Computed values

Formula & Space group & System & Functional & Remark & Result & measured \\
\hline
InMg$_2$N & P6$_3$/mmc & - & G0W0@r²SCAN & - & lifetime of electrons at 2 eV by G0W0 6.2 fs; inelastic mean free path of electrons at 2 eV by G0W0 8.4 nm; inelastic mean free path of electrons at 5 eV by G0W0 1.77 nm; lifetime of holes at 2 eV by G0W0 6.1 fs; inelastic mean free path of holes at 2 eV by G0W0 2.7 nm & - \\
BaMgPt2Si & I-4m2 & - & PBEsol & - & density of states within about 0.2 eV of the Fermi level 0.542 states/eV per atom; shear modulus (Hill average) 21.98 GPa; Young's modulus (Hill average) 61.02 GPa; elastic constant C11 112.8 GPa; elastic constant C12 76.55 GPa; elastic constant C13 79.82 GPa & - \\
In$_2$Ti$_3$Hf$_2$ & C2/m & - & r²SCAN & - & elastic constant (C11) 149 GPa; elastic constant (C12) 93.5 GPa; elastic constant (C13) 63.5 GPa; elastic constant (C22) 124 GPa; elastic constant (C23) 81.4 GPa; elastic constant (C33) 165 GPa & - \\
Cr$_3$Sr$_2$As$_2$O$_2$ & I4/mmm & Pd in dilute solid solution & r²SCAN & it replaces Cr & heat of solution at saturation 0.18 eV; change of volume -0.3 Å³ per solute atom & - \\
NbLaSr$_2$O$_6$ & I4/m & - & r²SCAN & - & calculated smallest direct gap 3.775 eV & - \\
MnO$_2$ & P4$_2$/m & temp. 600 K & r²SCAN+U & - & lattice thermal conductivity 19 W/(m K); isotopically pure lattice thermal conductivity 19 W/(m K); lattice thermal conductivity in 100 nm grains 12 W/(m K); lattice thermal diffusivity 7.0 mm²/s; isochoric heat capacity 2.68 MJ/(m³ K); heat capacity weighted anharmonic linewidth percent of frequency 1.1 & - \\
C$_{10}$H$_{10}$Br$_2$Cl$_4$CuN$_2$ & C2/c & - & r²SCAN+rVV10 & - & field gradient Vzz (N) 2.69 ×10²¹ V/m²; field gradient's asymmetry (N) 0.14; quadrupole coupling size (N) 1.33 MHz; highest NQR line (N) 1.05 MHz; field gradient Vzz (Cu) -15.2 ×10²¹ V/m²; field gradient's asymmetry (Cu) 0.00 & - \\
AlCa$_4$N & Cmcm & - & r²SCAN+rVV10 & - & layer net moment 0.15 μB per formula unit; layer thickness between outermost nuclei 6.60 Å; layer spacing in the crystal 8.89 Å; shortest contact between layers 3.47 Å & - \\
amorphous SnO$_2$-Ga$_2$O$_3$-ZnO (19.8 mol% Ga$_2$O$_3$ and 12 mol% ZnO, balance SnO$_2$) & - & - & r²SCAN+rVV10 & a learned potential made the glass & density 6.21 g/cm³ & - \\
3R-MoTe$_2$ & - & temp. 300 K & r²SCAN+rVV10 & - & median speed (heat carriers along the best direction) 2.0 km/s; median lifetime (heat carriers along the best direction) 34 ps & - \\
SnGa$_2$Se$_4$ & Cccm & Se vacancy (VSe), 8l Wyckoff site, x = 0.23, y = 0.92, z = 0, chemical potential limit most favouring the defect & r²SCAN+rVV10 with HSE06 band edges & further charges may be stable; The perfect crystal gains by a distortion that a defect or a carrier set off in another calculation, so it is probably unstable at 0 K, and these numbers are for the undistorted form & formation energy with Fermi level at valence band top (charge +2) -0.16 eV; formation energy with Fermi level at valence band top (charge 0) 1.43 eV & - \\
In2Al3As3P2 & Imm2 & - & MS2 & - & hole mass (harmonic mean over directions) 0.272 m_e & - \\
C$_4$H$_6$CaN$_6$O$_8$P$_2$ & P2$_1$/c & - & r²SCAN+rVV10 & - & exfoliation energy 32.6 meV/Å²; exfoliation energy 43 meV/atom; exfoliation energy without relaxing the layer 42.4 meV/Å²; layer ionisation energy 7.73 eV & - \\
Mg2SiO4 & Fd-3m & - & r²SCAN+U & - & formation energy -3.1 eV/atom & formation enthalpy = -513.3 kcal/mol (spinel, 298 K) \\
SnRhMnTi & F$\bar{4}$3m & lattice fixed to that of TiMnRhGe & PBEsol & - & lowest optical phonon at the zone centre (negative if imaginary) 260.4 cm⁻¹ & - \\
Be$_2$NaRb$_3$F$_8$ & P$\bar{3}$m1 & - & r²SCAN & - & strongest infrared line 762 cm-1; strongest infrared line's intensity 1760 km/mol; total infrared intensity 3604 km/mol; highest polar longitudinal frequency 952 cm-1 & - \\